[PBEsol] V2Nb5 (I4/mmm, no. 139): incompressibility = 183 GPa
[HSE06] Bi6Mg5CaBa3 (P31m, no. 157): computed E_g = 1.12 eV
[PBEsol] chalcopyrite MgSiAs2 (remark: without LO-TO splitting): maximum zone-center phonon frequency (no LO-TO splitting) = 389 cm^-1
[r2SCAN] VTiZr2 (Fm-3m, no. 225): λ at the reflectance dip = 520 nm, reflectance R(λ_dip) = 43 %
[r²SCAN + SOC] SiO2 (C222_1, no. 20), mobile holes (h⁺): thermoelectric power (TEP) at 300 K with doping of 1e+18 per cubic centimetre = 699 uV/K, thermoelectric power (TEP) at 300 K with doping of 1e+19 per cubic centimetre = 501 uV/K, thermoelectric power (TEP) at 300 K with doping of 1e+20 per cubic centimetre = 303 uV/K, thermoelectric power (TEP) at 300 K with doping of 1e+21 per cubic centimetre = 113 uV/K
[HSE06] Ag2ZrTeO6 (Fm-3m): computed direct gap E_g^dir = 3.72 eV, computed band-gap energy (incl. SOC) = 3.37 eV, computed lowest direct bandgap including spin-orbit interaction = 3.71 eV
[r2SCAN] (1 1 -1) Fe7Ca2O11 surface (C2/m, no. 12), CaFeO2-terminated, with O beneath and, on the other side, O-terminated, with FeO beneath: average surface formation energy = 1.25 J m⁻², half the trace of the mean surface stress tensor (tensile positive) = 0.0 N/m
[r2SCAN] GaIn2RuMg2 (C2/m, no. 12): E_form = -0.12 eV/atom
[r²SCAN with HSE06 band edges] Sn3Ba4O10 (I4/mmm, no. 139), point defect Sn_Ba, site 4e at 0 0 0.3 (remark: further charges may be stable): (0/2+) transition level above the valence band = 2.05 eV, (0/2+) transition level below the conduction band = 1.08 eV
[r2SCAN] YZr4N4 (I4/m): stiffness coefficient c16 = 12.7 GPa
[r2SCAN] AlNi4Si (Pmc2_1, no. 26): E_form = -0.53 eV/atom
[r²SCAN+U+rVV10] ordered CuI0.5Cl1.5 (Pm, no. 6): mean Bader basin volume V_Bader of Cu = 11.8 Å3, mean Bader basin volume V_Bader of I = 36.5 Å3, mean Bader basin volume V_Bader of Cl = 27.8 Å3